| Compound | Symmetry | Functional | Spontaneous weak-ferromagnetic magnetisation μ_0M [mT] |
|---|---|---|---|
| SrLaCrTcO₆ | P2₁ | r2SCAN+U | 7.9 |